Calculations on Al2Ga2NP3 [Cm, no. 8] (+2% equibiaxial strain in (100), other strain components zero) with TPSS yield a hole effective mass (harmonic mean over directions) of 0.266 m_e.